Q: What does PBEsol+DMFT give for AlCr2O6Sc (R3, #146) (uniaxially strained by +1.6% along [0001])?
A: The largest lasting moment of a d shell in the paramagnet is 2.915 μB and the largest instantaneous moment of a d shell is 3.059 μB.

Q: What does PBEsol+DMFT give for Fe3MnN4 (Amm2, #38)?
A: The largest lasting moment of a d shell in the paramagnet is 0.904 μB, the largest instantaneous moment of a d shell is 2.143 μB and the mass enhancement of the quasiparticles is 1.707.

Task: estimate the PBEsol+DMFT result for MnNi4Pt3 (P4/mmm, #123) (under biaxial strain of -0.5% in the (001) plane) (remark: not the ground state).
Answer: largest lasting moment of a d shell in the paramagnet 3.461 μB and largest instantaneous moment of a d shell 3.635 μB

Task: estimate the PBEsol+DMFT result for AsCoO6Sr2 (I4/m, #87) (remark: not the ground state).
Answer: largest lasting moment of a d shell in the paramagnet 3.687 μB and largest instantaneous moment of a d shell 3.724 μB

Q: What does PBEsol+DMFT give for MnIn4 (Im-3m)?
A: The largest lasting moment of a d shell in the paramagnet is 2.001 μB and the largest instantaneous moment of a d shell is 2.707 μB.

Task: estimate the PBEsol+DMFT result for Fe7Ni (Pmmm, #47) (under biaxial strain of -1.5% in the (001) plane).
Answer: largest lasting moment of a d shell in the paramagnet 2.148 μB and largest instantaneous moment of a d shell 2.530 μB

Q: What does PBEsol+DMFT give for BrI5K2Mn (I4mm, #107) (keeping the Rb2MnI5Br lattice)?
A: The largest lasting moment of a d shell in the paramagnet is 3.742 μB and the largest instantaneous moment of a d shell is 3.912 μB.

Q: What does PBEsol+DMFT give for a Ni(Fe) center (site 2 of 3) in Co3Fe2Ge (P-3m1, #164) (1/12 substitution)?
A: The largest lasting moment of a d shell in the paramagnet is 2.479 μB and the largest instantaneous moment of a d shell is 2.712 μB.

Task: estimate the PBEsol+DMFT result for delafossite copper(I) aluminate (R-3m, #166).
Answer: largest lasting moment of a d shell in the paramagnet 0.000 μB and largest instantaneous moment of a d shell 0.365 μB

Q: What does PBEsol+DMFT give for Hf2ZrVN4 (Pmm2)?
A: The largest lasting moment of a d shell in the paramagnet is 0.496 μB, the largest instantaneous moment of a d shell is 1.788 μB and the mass enhancement of the quasiparticles is 1.334.

Q: What does PBEsol+DMFT give for HfMo3C2N2 (P3m1)?
A: The largest lasting moment of a d shell in the paramagnet is 0.088 μB, the largest instantaneous moment of a d shell is 1.734 μB and the mass enhancement of the quasiparticles is 1.095.

Q: What does PBEsol+DMFT give for AlGa2PdSr2 (P-6m2, #187)?
A: The largest lasting moment of a d shell in the paramagnet is 0.008 μB, the largest instantaneous moment of a d shell is 0.608 μB and the mass enhancement of the quasiparticles is 1.002.

Task: estimate the PBEsol+DMFT result for CoCuTi (Cmcm, #63).
Answer: largest lasting moment of a d shell in the paramagnet 0.164 μB, largest instantaneous moment of a d shell 1.623 μB and mass enhancement of the quasiparticles 1.307

Q: What does PBEsol+DMFT give for Fe5Ge2Si (Fmmm, #69) (remark: not the ground state)?
A: The largest lasting moment of a d shell in the paramagnet is 2.398 μB and the largest instantaneous moment of a d shell is 2.637 μB.

Q: What does PBEsol+DMFT give for FeMn3Si4Y2 (P-4m2, #115) (strained +3% in shear between [001] and [110])?
A: The largest lasting moment of a d shell in the paramagnet is 1.991 μB and the largest instantaneous moment of a d shell is 2.584 μB.

Q: What does PBEsol+DMFT give for AgAl6Co6Ni2 (Fmmm, #69)?
A: The largest lasting moment of a d shell in the paramagnet is 0.541 μB, the largest instantaneous moment of a d shell is 1.478 μB and the mass enhancement of the quasiparticles is 1.965.